First-principles data

At the PET-MAD-S 1.6 (machine-learned potential) level, Pb2SeTe (#166) shows a conventional cell volume (hexagonal axes) of 388.6 Å³, a number of formula units Z of 3 and a volume per atom of 32.38 Å³. At the PBEsol level, In6MnZr3 (#6) shows a unit cell volume (Z = 1) of 208.0 Å³ and a volume per atom of 20.80 Å³.